Computed values

r2SCAN meta-GGA gives CaRh2P2 (I4/mmm) a nearest neighbours (P–P) of 2.24 Å, a nearest neighbours (Rh–P) of 2.39 Å and a nearest neighbours (Ca–P) of 3.05 Å. r2SCAN meta-GGA predicts that Ba3Ca3Mn2N8 (P2_12_12_1) has a nearest neighbours (Mn–N) of 1.70 Å, a nearest neighbours (Ca–N) of 2.35 Å and a nearest neighbours (Ba–N) of 2.55 Å. r2SCAN+U predicts that NbVF6 (P-1) has a nearest neighbours (Nb–F) of 1.98 Å and a nearest neighbours (V–F) of 2.05 Å. r2SCAN+rVV10 predicts that Ce2SeCl2F2 (R-3m) has a nearest neighbours (Ce–F) of 2.39 Å, a nearest neighbours (Cl–F) of 2.94 Å and a nearest neighbours (Ce–Se) of 3.16 Å. r2SCAN meta-GGA gives HfCoRhZn (F-43m) a nearest neighbours (Co–Zn) of 2.65 Å, a nearest neighbours (Hf–Co) of 2.65 Å and a nearest neighbours (Rh–Zn) of 2.65 Å. r2SCAN meta-GGA gives La8InGa2 (C2/m) a nearest neighbours (La–Ga) of 3.11 Å, a nearest neighbours (La–La) of 3.23 Å and a nearest neighbours (La–In) of 3.42 Å. r2SCAN meta-GGA gives BaSr2Np3N8 (R3m) a nearest neighbours (Np–N) of 2.13 Å, a nearest neighbours (Sr–N) of 2.51 Å and a nearest neighbours (Ba–N) of 2.59 Å. r2SCAN meta-GGA gives Zr2RhPt3Si4 (P-4m2) a nearest neighbours (Pt–Si) of 2.36 Å, a nearest neighbours (Rh–Si) of 2.44 Å and a nearest neighbours (Zr–Si) of 2.87 Å. r2SCAN meta-GGA predicts that BaSr4U3O14 (Cmce) has a nearest neighbours (U–O) of 1.94 Å, a nearest neighbours (Sr–O) of 2.46 Å and a nearest neighbours (Ba–O) of 2.81 Å. r2SCAN+rVV10 predicts that C12H12DyNaO12 (C222_1) has a nearest neighbours (H–O) of 0.97 Å, a nearest neighbours (H–C) of 1.08 Å, a nearest neighbours (C–O) of 1.25 Å, a nearest neighbours (C–C) of 1.38 Å, a nearest neighbours (Dy–O) of 2.28 Å and a nearest neighbours (Na–O) of 2.31 Å. r2SCAN meta-GGA predicts that NiZn3 (Pm-3m) has a nearest neighbours (Ni–Zn) of 2.61 Å. r2SCAN meta-GGA gives Ag3AuF8 (C222) a nearest neighbours (Au–F) of 1.93 Å and a nearest neighbours (Ag–F) of 2.11 Å. r2SCAN meta-GGA predicts that PbBeF4 (I4_1/amd) has a nearest neighbours (Be–F) of 1.56 Å and a nearest neighbours (Pb–F) of 2.52 Å. r2SCAN meta-GGA gives NaGdO2 (I41/amd) a nearest neighbours (Gd–O) of 2.32 Å and a nearest neighbours (Na–O) of 2.34 Å. r2SCAN+rVV10 predicts that BaSc2P2 (I4/mmm) has a nearest neighbours (Sc–P) of 2.64 Å and a nearest neighbours (Ba–P) of 3.57 Å. r2SCAN+rVV10 predicts that Rb2MoSe4 (Pnma) has a nearest neighbours (Mo–Se) of 2.30 Å and a nearest neighbours (Rb–Se) of 3.38 Å. r2SCAN meta-GGA predicts that Ti3CPN (P-3m1) has a nearest neighbours (Ti–N) of 2.10 Å, a nearest neighbours (Ti–C) of 2.12 Å and a nearest neighbours (Ti–P) of 2.49 Å. r2SCAN+rVV10 predicts that C8H9BCuF6N4 (P4/nbm) has a nearest neighbours (C–H) of 1.08 Å, a nearest neighbours (H–F) of 1.12 Å, a nearest neighbours (C–N) of 1.34 Å, a nearest neighbours (B–F) of 1.41 Å and a nearest neighbours (Cu–N) of 2.01 Å. r2SCAN meta-GGA gives NaVIO6 (P312) a nearest neighbours (I–O) of 1.90 Å, a nearest neighbours (V–O) of 1.93 Å and a nearest neighbours (Na–O) of 2.47 Å. r2SCAN meta-GGA gives SrCo4Si6 (I-42m) a nearest neighbours (Co–Si) of 2.21 Å and a nearest neighbours (Sr–Co) of 2.98 Å. r2SCAN meta-GGA predicts that KAlH4 (Pnma) has a nearest neighbours (Al–H) of 1.62 Å and a nearest neighbours (K–H) of 2.66 Å. r2SCAN+rVV10 predicts that C6H10S (C2/c) has a nearest neighbours (C–H) of 1.08 Å and a nearest neighbours (C–S) of 1.83 Å. r2SCAN meta-GGA gives Sc12Ni6Au (Im-3) a nearest neighbours (Ni–Ni) of 2.34 Å, a nearest neighbours (Sc–Ni) of 2.46 Å and a nearest neighbours (Sc–Au) of 3.11 Å. r2SCAN meta-GGA gives Au2AgSb (P4/mmm) a nearest neighbours (Au–Au) of 2.80 Å and a nearest neighbours (Ag–Sb) of 2.90 Å. r2SCAN meta-GGA predicts that Sc3CoRuGa4 (P-6) has a nearest neighbours (Ru–Ga) of 2.59 Å, a nearest neighbours (Co–Ga) of 2.63 Å, a nearest neighbours (Ga–Ga) of 2.64 Å and a nearest neighbours (Sc–Co) of 2.64 Å. r2SCAN meta-GGA gives YScCu2Ga2 (P-3m1) a nearest neighbours (Cu–Ga) of 2.46 Å, a nearest neighbours (Sc–Cu) of 2.83 Å and a nearest neighbours (Y–Ga) of 3.13 Å. r2SCAN meta-GGA gives Mg8Ir2Au (C2/m) a nearest neighbours (Mg–Ir) of 2.65 Å and a nearest neighbours (Mg–Au) of 2.76 Å. r2SCAN+rVV10 predicts that Cs3K2AuAs2 (R-3m) has a nearest neighbours (Au–As) of 2.51 Å, a nearest neighbours (K–As) of 3.38 Å, a nearest neighbours (Cs–Au) of 3.55 Å and a nearest neighbours (Cs–K) of 3.69 Å. r2SCAN meta-GGA predicts that LaGdCu2O2Te2 (P4mm) has a nearest neighbours (Gd–O) of 2.31 Å, a nearest neighbours (La–O) of 2.39 Å and a nearest neighbours (Cu–Te) of 2.64 Å. r2SCAN meta-GGA predicts that Sc2Ir5GeB2 (P4/mbm) has a nearest neighbours (Ir–B) of 2.22 Å, a nearest neighbours (Ir–Ge) of 2.62 Å and a nearest neighbours (Sc–B) of 2.62 Å. r2SCAN meta-GGA gives TmMn2Ge2 (I4/mmm) a nearest neighbours (Ge–Ge) of 2.48 Å, a nearest neighbours (Mn–Ge) of 2.49 Å and a nearest neighbours (Tm–Ge) of 3.11 Å. r2SCAN meta-GGA gives YMg8Pd4 (I4/mmm) a nearest neighbours (Mg–Pd) of 2.74 Å and a nearest neighbours (Y–Mg) of 3.14 Å.